Compound & Space group & Method & Result \\
\hline
InAu$_{14}$Cr & Amm2 & r2SCAN & unsigned on-site spin magnetic moment (Cr, w/ SOC) 3.85 μB; total spin magnetic moment with spin-orbit coupling 4.20 μB per formula unit \\
Np$_{2}$CeCa$_{3}$P$_{6}$ & C2/m & r2SCAN & unsigned on-site spin magnetic moment (Np, w/ SOC) 2.97 μB; total spin magnetic moment with spin-orbit coupling 5.75 μB per formula unit \\
Sn$_{2}$NbTi$_{5}$ & P$\bar{4}$m2 & r2SCAN & unsigned on-site spin magnetic moment (Nb, w/ SOC) 0.16 μB; total spin magnetic moment with spin-orbit coupling 4.51 μB per formula unit \\
triuranium disilicide (U$_{3}$Si$_{2}$) & P4/mbm & r2SCAN & unsigned on-site spin magnetic moment (U, w/ SOC) 1.91 μB \\
FeSn2V3(PO4)6 & P1 & r2SCAN+U & unsigned on-site spin magnetic moment (Fe, w/ SOC) 3.96 μB \\
FePtO2 & R-3m & r2SCAN+U & unsigned on-site spin magnetic moment (Fe, w/ SOC) 3.92 μB \\
FeSb2O4 & P42/mbc & r2SCAN+U & unsigned on-site spin magnetic moment (Fe, w/ SOC) 3.46 μB \\
Sn$_{2}$CeLiBr$_{8}$ & P2/m & r2SCAN+U & unsigned on-site spin magnetic moment (Ce, w/ SOC) 1.00 μB; total spin magnetic moment with spin-orbit coupling 0.99 μB per formula unit \\
PuPa$_{2}$Ca$_{3}$N$_{6}$ & C2/m & r2SCAN & unsigned on-site spin magnetic moment (Pa, w/ SOC) 0.14 μB; unsigned on-site spin magnetic moment (Pu, w/ SOC) 4.12 μB \\
Rh$_{3}$TiHf$_{4}$ & Pmmm & r2SCAN & unsigned on-site spin magnetic moment (Ti, w/ SOC) 1.42 μB \\
NaTlNpCl6 & P-31c & r2SCAN+rVV10 & unsigned on-site spin magnetic moment (Np, w/ SOC) 2.72 μB; total spin magnetic moment with spin-orbit coupling 2.87 μB per formula unit \\
V$_{3}$Ra$_{2}$HP$_{6}$O$_{22}$ & P$\bar{1}$ & r2SCAN+U & unsigned on-site spin magnetic moment (V, w/ SOC) 1.53 μB; total spin magnetic moment with spin-orbit coupling 6.00 μB per formula unit \\
Li3Cd2PtO6 & C2/m & r2SCAN & unsigned on-site spin magnetic moment (Pt, w/ SOC) 0.17 μB; total spin magnetic moment with spin-orbit coupling 0.55 μB per formula unit \\
IrFeSrO$_{6}$ & P312 & r2SCAN+U & unsigned on-site spin magnetic moment (Fe, w/ SOC) 3.41 μB; unsigned on-site spin magnetic moment (Ir, w/ SOC) 0.94 μB \\
IrPdLiF$_{6}$ & P$\bar{3}$1c & r2SCAN & unsigned on-site spin magnetic moment (Pd, w/ SOC) 1.34 μB \\
plutonium trioxide (PuO$_{3}$) & Pm$\bar{3}$m & r2SCAN+U & unsigned on-site spin magnetic moment (Pu, w/ SOC) 1.95 μB \\